Within a dielectric-dependent hybrid with spin–orbit coupling, a β-In0.5Al1.5O3/β-In0.25Al0.75GaO3 heterostructure on a (001) β-Ga2O3 substrate (remark: this method failed a lab check: barrier for holes) is found to have a hole barrier from the first layer into the second of -0.210 eV.

Y2HfSi [I4/mcm] was studied in DFT (r2SCAN), where its net moment equals 0.00 μB/atom.

Mo2Ru2CoIrSi6 [Fmm2] (+1.2% shear strain between [010] and [001]) was studied in PET-OMAD-S (machine-learned potential), where its lowest optical phonon at the zone centre (negative if imaginary) equals 123.9 cm⁻¹.

brownmillerite Sr2In2O5 [Ima2] was studied in DFT (r2SCAN), where its rms displacement along one axis at 0 K (Sr) equals 0.041 Å, its rms displacement along one axis at 0 K (In) equals 0.034 Å and its rms displacement along one axis at 0 K (O) equals 0.062 Å.

RbLaHg2Br8 [P-1] was studied in r²SCAN+rVV10, where its field gradient Vzz (Rb) equals -2.80 ×10²¹ V/m², its field gradient's asymmetry (Rb) equals 0.50, its quadrupole coupling size (Rb) equals 9.04 MHz, its highest NQR line (Rb) equals 4.71 MHz, its field gradient Vzz (La) equals -6.21 ×10²¹ V/m² and its field gradient's asymmetry (La) equals 0.42.

Within DFT (r2SCAN), Co2Ni6Cu3 [R-3m] is found to have a field gradient Vzz (Co) of 2.85 ×10²¹ V/m², a field gradient's asymmetry (Co) of 0.00, a quadrupole coupling size (Co) of 29.0 MHz and a highest NQR line (Co) of 6.21 MHz.

Within DFT (r2SCAN), NdY3S6 [P21/m] is found to have an electron mass (along b) of 0.43 m_e, an electron mass (at 7° from the normal to the ab plane) of 0.94 m_e and an electron mass (at 7° from a) of 1.6 m_e.

AgSbSn [I4mm] was studied in PET-MAD-S 1.6 (machine-learned potential), where its volume equals 24.3 Å³/atom.

Within MS1, Ti4InSiC2 [P-6m2] is found to have a theoretical band gap of 0.00 eV.

Within HSE06+D3(BJ), Ta2Mo2S7Te [P3m1] (+1% uniaxial strain along [1-100], other dimensions held) is found to have a density of states within about 0.4 eV of the Fermi level of 0.286 states/eV per atom.

Within DFT (r2SCAN), a (01-12)-oriented surface of CaPtF6 [R-3] (F-terminated, with 2 F beneath, from the bulk band edges) is found to have a surface electron affinity of 5.22 eV.

An O_i-O_i pair in α-Al2O3 [R-3c] was studied in hybrid DFT (HSE06) (remark: O_i–O_i(-4) may not be converged), where its metastable transition level above valence band (-3/-4) equals 4.11 eV and its metastable transition level below conduction band (-3/-4) equals 4.00 eV.

Within r²SCAN+U, MnAl2O4 [Imma] is found to have a mean Bader charge (Mn) of 1.50 e, a mean Bader charge (Al) of 2.57 e and a mean Bader charge (O) of -1.66 e.

Ba2AgSbO6 [I4/m] was studied in DFT (r2SCAN), where its highest polar longitudinal frequency equals 664 cm-1.

Within r²SCAN+rVV10, amorphous Sb35Ge15Se50 (remark: a learned potential made the glass) is found to have a density of 5.19 g/cm³.

LiAg2F6 [Pc] was studied in hybrid DFT (HSE06), where its theoretical band gap equals 1.66 eV.

Within r²SCAN+rVV10, P6/mmm TaB2(10-11) on R-3m Sr2NI(10-14), fit 2 is found to have a shortest distance across of 1.85 Å and an interface dipole of 1.67 eV.

NiTa4Te4 [Pbam] was studied in r²SCAN+rVV10, where its mean Bader basin volume (Ni) equals 13.1 Å³, its mean Bader basin volume (Ta) equals 15.5 Å³ and its mean Bader basin volume (Te) equals 39.0 Å³.

Within r²SCAN+U, Na2NiO3 [Fddd] is found to have a field gradient Vzz (Ni) of 1.45 ×10²¹ V/m², a field gradient's asymmetry (Ni) of 0.39, a quadrupole coupling size (Ni) of 5.68 MHz and a highest NQR line (Ni) of 2.91 MHz.

La6AuS5 [C2/m] was studied in r²SCAN+rVV10, where its interband ε2 (3 eV) equals 4.2 and its interband ε2 (5 eV) equals 4.7.

MoRu5Ga4 [P4/mmm] was studied in DFT (r2SCAN), where its elastic constant (C11) equals 313 GPa, its elastic constant (C12) equals 187 GPa, its elastic constant (C13) equals 201 GPa, its elastic constant (C33) equals 337 GPa, its elastic constant (C44) equals 124 GPa and its elastic constant (C66) equals 134 GPa.

Within r²SCAN+rVV10, C24H24O18Yb2 [P-1] is found to have a bulk modulus of 29 GPa.

Within r²SCAN+U, a chemically disordered alloy of Al0.5Ti1.5O3 [P-1] is found to have a mixing energy of 26.6 meV/atom, an interaction parameter of 0.354 eV per shared site, a net spin moment of 0.00 μB/atom, a density of 4.33 g/cm³ and a volume above Vegard's law of 0.1 %.

Within DFT (r2SCAN), NbWMo3 [C2/m] is found to have a colour CIELAB (L*) of 81, a colour CIELAB (a*) of 1, a colour CIELAB (b*) of -1 and a colour CIELAB (C*) of 2.

Within DFT (r2SCAN), TiNbC2 [R-3m] is found to have a shear modulus of 210 GPa and a Young's modulus of 507 GPa.

Within PET-OMAD-S (machine-learned potential), the (010) surface of Cu2CdSiSSe3 [Cm] (8.0 Å film) is found to have a surface energy of 0.52 J/m2.

Within r²SCAN with HSE06 band edges, Zr vacancy in ZrO2 [Pca21] (remark: further charges may be stable) is found to have a transition level above valence band (+2/+1) of 0.29 eV, a transition level below conduction band (+2/+1) of 5.21 eV, a transition level above valence band (+1/-1) of 1.37 eV, a transition level below conduction band (+1/-1) of 4.12 eV, a transition level above valence band (-1/-2) of 1.77 eV and a transition level below conduction band (-1/-2) of 3.73 eV.

La2NiRh4Sb3 [P-4m2] was studied in DFT (r2SCAN), where its nearest neighbours (Ni–Rh) equals 2.56 Å, its nearest neighbours (Rh–Sb) equals 2.56 Å and its nearest neighbours (La–Rh) equals 3.34 Å.

Within r²SCAN+rVV10, a-SiB4.375C7.125 (2.946 g/cc) (remark: a learned potential made the glass; the glass is under strong stress) is found to have an electronic dielectric constant of 14.4 and a static dielectric constant of 22.1.

Bi(0001) on Al-ended Ti2AlN(0001) (211 MAX structure) was studied in r²SCAN+rVV10, where its work of separation equals 0.800 J/m², its work of adhesion (at most twice the metal's surface energy) equals 0.622 J/m², its contact angle equals 0 degrees and its spacing equals 2.61 Å.

Ti2VRh5 [Pbam] was studied in DFT (r2SCAN), where its electrons per atom (filled shells, Ti 3d) equals 2.7, its band centre from the Fermi level (filled shells, Ti 3d) equals -2.87 eV, its electrons per atom (filled shells, V 3d) equals 3.7, its band centre from the Fermi level (filled shells, V 3d) equals -2.91 eV, its electrons per atom (filled shells, Rh 4d) equals 8.3 and its band centre from the Fermi level (filled shells, Rh 4d) equals -3.26 eV.

Within r²SCAN+rVV10, RuIr2O7 [P21212] is found to have a density of 9.49 g/cm³, an energy above competing phases of 20 meV/atom, a cohesive energy of 5.14 eV/atom and a states at Fermi level of 0.48 per eV per atom.